CaFe4Al8 (I4/mmm)
functional: r²SCAN
cell volume V (Z = 2): 385.8 Å³

Lu2Se3 (R-3c)
functional: r²SCAN
cell volume V (hexagonal axes): 811.0 Å³
number of formula units Z: 6